Computed values

monoclinic GaSiGe$_2$C$_3$N (space group Pm)
functional: PET-MAD-S 1.6+D3(BJ) (machine-learned potential)
energy of formation: -0.07 eV per atom

orthorhombic TiLu$_2$O$_5$ (space group Cmcm)
functional: r2SCAN
energy of formation: -3.63 eV per atom